At the r2SCAN+rVV10 level, Ag5TiS4 (Cm) shows a cell volume (120 atoms) of 2426 Å³.
At the GAM level, Sb (elemental antimony) (P4/mmm, no. 123) shows a conventional cell volume (1 atom) of 31.74 Å³.
According to MACE-MPA-0 (machine-learned potential), PdMnTe2 (P-3m1, no. 164) has a volume of the conventional unit cell of 91.01 Å³, a number of atoms in the cell of 4 and a volume per atom of 22.75 Å³.
According to MACE-MPA-0 (a learned potential that was trained on PBE), at its own relaxed structure and not DFT's, InCl3 (C2/m) has a cell volume of 515.0 Å³ and a number of formula units Z of 4.
At the LDA level, C4H10F4SnS2 (P21/c) shows a volume of the conventional unit cell (Z = 4) of 809.8 Å³.
According to rev-vdW-DF2, SnPtS4 (P-3m1) has a cell volume V of 124.5 Å³ and a number of atoms in the cell of 6.
According to r2SCAN, rhombohedral lanthanum aluminum oxide (R-3c, no. 167) has a unit cell volume (hexagonal axes, Z = 6) of 326.0 Å³.
According to r2SCAN, NbTa2O8 (P1, no. 1) has a conventional cell volume of 292.6 Å³ and a number of formula units Z of 2.
According to PET-OMAD-S (machine-learned potential), zinc blende SnGe has a cell volume V (8 atoms) of 228.0 Å³.
At the r2SCAN+rVV10 level, Cu2NaO2 (Pnma, no. 62) shows a cell volume of 231.6 Å³ and a number of atoms in the cell of 20.
At the r2SCAN+rVV10 level, SnInTmCl6 (P312, no. 149) shows a unit cell volume (Z = 1) of 281.4 Å³.
At the PET-OMat-S (machine-learned potential) level, PdPtGe2 (P21/m, no. 11) shows a cell volume V (8 atoms) of 134.1 Å³.
According to PBEsol, MnCuSrGe2 (I-4m2, no. 119) has a unit cell volume (10 atoms) of 184.5 Å³ and a volume per atom of 18.45 Å³.
At the r2SCAN+D3(BJ) level, GaInSe2 (R3m, no. 160) shows a unit cell volume (hexagonal axes) of 321.2 Å³ and a number of formula units Z of 3.
At the HSE06 level, Pb4CdSe5 (I4/m) shows a cell volume (Z = 2) of 563.9 Å³.
According to SevenNet-l3i5+D3(BJ) (machine-learned potential), SbScSeSTe (Cm, no. 8) has a unit cell volume (Z = 4) of 517.6 Å³ and a volume per atom of 25.88 Å³.
At the PET-OMat-S (machine-learned potential) level, Ni4La6N6Sb3P (Amm2, no. 38) shows a unit cell volume of 716.6 Å³ and a number of atoms in the cell of 40.
At the MS2 level, RhTiAs (F-43m, no. 216) shows a unit-cell volume (12 atoms) of 199.8 Å³ and a volume per atom of 16.65 Å³.
At the PBE+D3(BJ) level, BiAuSe2 (P3m1, no. 156) shows a unit cell volume (4 atoms) of 115.0 Å³ and a volume per atom of 28.76 Å³.
At the r2SCAN level, Al2NaKSi2O8 (P1, no. 1) shows a unit cell volume of 190.0 Å³ and a number of atoms in the cell of 14.
According to PBEsol, Ga3Ag3TaY (P-4m2, no. 115) has a unit cell volume (Z = 1) of 143.0 Å³.
At the r2SCAN+rVV10 level, Pt2CaNaP2 (P-6m2, no. 187) shows a conventional cell volume of 117.5 Å³ and a number of formula units Z of 1.
At the GFN1-xTB (tight binding) level, Sn2GeSi5 (Pmm2, no. 25) shows a unit-cell volume (8 atoms) of 195.2 Å³.
At the r2SCAN level, AuV2C (P63/mmc, no. 194) shows a conventional cell volume of 98.88 Å³, a number of formula units Z of 2 and a volume per atom of 12.36 Å³.